{"formula": "Zr3Ru2Ag", "sg": "No. 123", "xc": "r2SCAN", "volume of the unit cell [Å³]": 109.7, "number of formula units Z": 1, "volume per atom [Å³]": 18.28}